DFT results

We ran PBEsol on CuNi5Zn2 (space group I4/mmm) (on the lattice of CuNi5Al2) and found that its calculated band gap is 0.00 eV.

We ran LDA on BaCrS2 (space group P4/nmm) (spins parallel) and found that its calculated band gap is 0.00 eV.